Computed values

With DFT-r2SCAN, we obtain for Sr2Ru2Ga2C (C2/m) a field gradient Vzz (C) of -3.30 ×10²¹ V/m² and a field gradient's asymmetry (C) of 0.22. With r2SCAN+rVV10, we obtain for BiSb2As (R3m) a permittivity at 633 nm (ε1) of 19 and a permittivity at 633 nm (ε2) of 30. Calculations on Pd8Si2P (C2/m) with DFT-r2SCAN yield a bulk modulus of 179 GPa. Calculations on La5MgRe3O16 (P-1) with DFT-r2SCAN yield a field gradient Vzz (Mg) of 0.80 ×10²¹ V/m², a field gradient's asymmetry (Mg) of 0.46, a quadrupole coupling size (Mg) of 3.86 MHz and a highest NQR line (Mg) of 1.12 MHz. With DFT-r2SCAN, we obtain for α-Sm2S3 (Pnma) a mean electron mass of 0.40 m_e. With DFT-r2SCAN, we obtain for the (001) MnFe4B2P surface (I4/mcm) (P-terminated, with 2 Fe beneath and, on the other side, terminated by 2 Fe, with MnB2 beneath) a mean surface energy of 2.07 J/m² and a mean tensile surface stress averaged over directions of 1.1 N/m. With DFT-r2SCAN, we obtain for Sm(OH)2Cl (Pnma) (T = 300 K) a lattice thermal conductivity (c) of 3.7 W/(m K). Calculations on NaNiAsO4 (R-3) with r2SCAN+U yield a mean Bader basin volume (Na) of 9.6 Å³, a mean Bader basin volume (Ni) of 8.4 Å³, a mean Bader basin volume (As) of 7.8 Å³ and a mean Bader basin volume (O) of 15.4 Å³. With DFT-r2SCAN, we obtain for YRuGa4 (P2_1/m) a mean Bader basin volume (Y) of 15.6 Å³, a mean Bader basin volume (Ru) of 19.7 Å³ and a mean Bader basin volume (Ga) of 17.6 Å³. With DFT (LDA), we obtain for SiGe2 (P6_222) a calculated band gap of 0.00 eV. With DFT-HSE06, we obtain for murdochite-type Ni6MnO8 a free path beyond which half of the heat is carried at 300 K by the Boltzmann equation in HSE06 of 93.5 nm and a share of the heat-carrying phonons' scattering that is by four-phonon collisions at 300 K by the Boltzmann equation in HSE06 of 5.0 %. Calculations on Cu2ScCrO4 (P-3m1) with r2SCAN+U yield a vibrational free energy (50 K) of 66 meV/atom, a vibrational free energy (100 K) of 64 meV/atom, a vibrational free energy (200 K) of 54 meV/atom, a vibrational free energy (298 K) of 37 meV/atom, a vibrational free energy (600 K) of -52 meV/atom and a vibrational free energy (1000 K) of -225 meV/atom. Calculations on BaGa2B2O7 (Cmcm) (T = 300 K) with DFT-r2SCAN yield a median free path (heat carriers) of 26 nm, a median speed (heat carriers) of 2.7 km/s and a median lifetime (heat carriers) of 9.0 ps. With PET-OMAD-S (machine-learned potential), we obtain for MgSc3In2 (P-3m1) a volume of 21.7 Å³/atom. With DFT-r2SCAN, we obtain for LaPd2SnBi (P4/nmm) a unscreened plasma energy of free electrons of 4.64 eV, a least unscreened plasma energy over polarisations of 3.99 eV, a lowest plasmon of 11.52 eV, a plasmonic quality −ε1/ε2 at 633 nm of 0.04, a sunlight absorbed by an opaque piece of 45 % and a daylight through a 10 nm film of 34 %. With r2SCAN+rVV10, we obtain for germanium ditelluride (GeTe2) (P2_1/c) a volume of 35.9 Å³/atom.